First-principles data

| crystal | symmetry | method | result | experiment |
|---|---|---|---|---|
| ThRh2 | P63/mmc | r2SCAN meta-GGA | energy above hull (E_hull) 16 meV atom⁻¹; cohesive energy per atom 6.44 eV per atom; DOS at E_F 0.23 per eV per atom; band-structure Sommerfeld coefficient γ_band 1.62 mJ/(mol K²); density ρ 12.8 g/cm³; spin-orbit-corrected formation energy per atom -0.858 eV per atom | - |
| Tl3VSb3Se8 | R-3m | r2SCAN+rVV10 | energy above hull (E_hull) 28 meV atom⁻¹; cohesive energy per atom 3.25 eV per atom; DOS at E_F 0.21 per eV per atom; band-structure Sommerfeld coefficient γ_band 7.5 mJ/(mol K²); density ρ 6.54 g/cm³; spin-orbit-corrected formation energy per atom -0.425 eV per atom | - |
| UTe2Cl | Cmcm | r2SCAN+rVV10 | energy above hull (E_hull) 140 meV atom⁻¹; cohesive energy per atom 4.27 eV per atom; DOS at E_F 0.24 per eV per atom; band-structure Sommerfeld coefficient γ_band 2.24 mJ/(mol K²); density ρ 7.47 g/cm³; spin-orbit-corrected formation energy per atom -1.157 eV per atom | - |
| Nb2C | P-3m1 | r2SCAN with the coupling to phonons | linear specific heat coefficient at the r2SCAN level 2.06 mJ/(mol K²) | NbC0.5 (alloy, orthorhombic): Sommerfeld coefficient 0.839 mJ/(mol K²) |